Simulation summary

## orthorhombic Ti6AuC4 in Cmcm
r2SCAN results
bare plasma frequency ω_pl: 2.79 eV
root-mean-square Fermi velocity: 3.21 ×10⁵ m/s
ρ·λ: 22.0 ×10⁻¹⁶ Ω m²
minimum plasma frequency: 1.74 eV
largest principal plasma frequency: 3.55 eV
ρλ along the most favorable axis: 14.3 ×10⁻¹⁶ Ω m²

## tetragonal Sr2Ir3AuSb4 in P-4m2
r2SCAN results
bare plasma frequency ω_pl: 4.12 eV
root-mean-square Fermi velocity: 5.84 ×10⁵ m/s
ρ·λ: 17.5 ×10⁻¹⁶ Ω m²
minimum plasma frequency: 2.34 eV
largest principal plasma frequency: 4.77 eV
ρλ along the most favorable axis: 13.2 ×10⁻¹⁶ Ω m²

## orthorhombic Sc3NiAg in Fmmm
r2SCAN results
bare plasma frequency ω_pl: 2.89 eV
root-mean-square Fermi velocity: 2.74 ×10⁵ m/s
ρ·λ: 18.0 ×10⁻¹⁶ Ω m²
minimum plasma frequency: 2.21 eV
largest principal plasma frequency: 3.84 eV
ρλ along the most favorable axis: 11.7 ×10⁻¹⁶ Ω m²

## La4Co2Cd3 in P2/m
r2SCAN results
bare plasma frequency ω_pl: 2.17 eV
root-mean-square Fermi velocity: 2.52 ×10⁵ m/s
ρ·λ: 28.6 ×10⁻¹⁶ Ω m²
minimum plasma frequency: 1.78 eV
largest principal plasma frequency: 2.64 eV
ρλ along the most favorable axis: 19.4 ×10⁻¹⁶ Ω m²

## orthorhombic MgPd8Sn2 in Immm
r2SCAN results
bare plasma frequency ω_pl: 4.83 eV
root-mean-square Fermi velocity: 6.69 ×10⁵ m/s
ρ·λ: 15.0 ×10⁻¹⁶ Ω m²
minimum plasma frequency: 4.40 eV
largest principal plasma frequency: 5.17 eV
ρλ along the most favorable axis: 12.8 ×10⁻¹⁶ Ω m²

## BiPt2Se3 in P-3m1
r2SCAN+rVV10 results
bare plasma frequency ω_pl: 4.52 eV
root-mean-square Fermi velocity: 6.91 ×10⁵ m/s
ρ·λ: 17.4 ×10⁻¹⁶ Ω m²
minimum plasma frequency: 4.33 eV
largest principal plasma frequency: 4.61 eV
ρλ along the most favorable axis: 17.0 ×10⁻¹⁶ Ω m²

## rhombohedral CaSc2Pd4Zn in R-3m
r2SCAN results
bare plasma frequency ω_pl: 4.84 eV
root-mean-square Fermi velocity: 5.64 ×10⁵ m/s
ρ·λ: 12.4 ×10⁻¹⁶ Ω m²
minimum plasma frequency: 4.62 eV
largest principal plasma frequency: 4.94 eV
ρλ along the most favorable axis: 11.8 ×10⁻¹⁶ Ω m²

## orthorhombic Cu2NiSe2 in Ibam
r2SCAN results
bare plasma frequency ω_pl: 2.60 eV
root-mean-square Fermi velocity: 2.39 ×10⁵ m/s
ρ·λ: 19.4 ×10⁻¹⁶ Ω m²
minimum plasma frequency: 2.37 eV
largest principal plasma frequency: 2.74 eV
ρλ along the most favorable axis: 18.5 ×10⁻¹⁶ Ω m²

## monoclinic La2ZnIn2 in C2/m
r2SCAN results
bare plasma frequency ω_pl: 2.14 eV
root-mean-square Fermi velocity: 3.19 ×10⁵ m/s
ρ·λ: 37.6 ×10⁻¹⁶ Ω m²
minimum plasma frequency: 1.94 eV
largest principal plasma frequency: 2.29 eV
ρλ along the most favorable axis: 34.5 ×10⁻¹⁶ Ω m²

## monoclinic Sr3Rh4Cu2 in C2/m
r2SCAN results
bare plasma frequency ω_pl: 2.46 eV
root-mean-square Fermi velocity: 3.08 ×10⁵ m/s
ρ·λ: 28.5 ×10⁻¹⁶ Ω m²
minimum plasma frequency: 1.03 eV
largest principal plasma frequency: 3.54 eV
ρλ along the most favorable axis: 14.6 ×10⁻¹⁶ Ω m²

## hexagonal La5Al5Sn in P-6m2
r2SCAN results
bare plasma frequency ω_pl: 2.12 eV
root-mean-square Fermi velocity: 2.43 ×10⁵ m/s
ρ·λ: 29.7 ×10⁻¹⁶ Ω m²
minimum plasma frequency: 1.95 eV
largest principal plasma frequency: 2.20 eV
ρλ along the most favorable axis: 28.8 ×10⁻¹⁶ Ω m²

## orthorhombic YAu2Zn in Pnma
r2SCAN results
bare plasma frequency ω_pl: 4.15 eV
root-mean-square Fermi velocity: 4.83 ×10⁵ m/s
ρ·λ: 14.7 ×10⁻¹⁶ Ω m²
minimum plasma frequency: 2.97 eV
largest principal plasma frequency: 4.77 eV
ρλ along the most favorable axis: 11.3 ×10⁻¹⁶ Ω m²